Computed values

Compound & Space group & Method & Result \\
\hline
WCo2Si2 & I4/mmm & r2SCAN+rVV10 & unit cell volume 120.4 Å³; number of formula units Z 2 \\
BaSrZrSnO6 & P42/mmc & rigid-ion Morse (force field) & volume of the conventional unit cell 283.5 Å³; number of atoms in the cell 20 \\
ordered Ti0.5Zr0.5O2 & C2/m & SevenNet-0 (machine-learned potential) & volume of the unit cell 330.5 Å³; number of atoms in the cell 24 \\
rhombohedral MoLu6O12 & - & DFT (r2SCAN) & cell volume (hexagonal axes) 731.5 Å³; number of atoms in the cell 57 \\
BFCl2 & Cmcm & PET-OMat-S+D3(BJ) (machine-learned potential) & conventional cell volume (16 atoms) 368.4 Å³; volume per atom 23.02 Å³ \\
Mn2ZnAl & Fm-3m & DFT (r2SCAN) & unit cell volume 225.4 Å³; number of formula units Z 4 \\
tetradymite-type Sb2Te2Se & - & r2SCAN+rVV10 & volume of the unit cell (hexagonal axes) 465.8 Å³; number of formula units Z 3 \\
GaPt2CaSr & C2 & HISS & unit cell volume 226.0 Å³; number of atoms in the cell 10 \\
Cd6Se5Te & P-3m1 & DFT (r2SCAN) & unit cell volume 286.3 Å³; number of atoms in the cell 12 \\
Al2In4NSb2As3 & Pm & HSEsol & cell volume (Z = 1) 303.9 Å³ \\
CrSr2SbO6 & I4/m & r2SCAN+U & unit cell volume 244.8 Å³; number of formula units Z 2 \\
InIr4Sr2Ge3 & P-4m2 & DFT (r2SCAN) & volume of the unit cell (10 atoms) 194.9 Å³ \\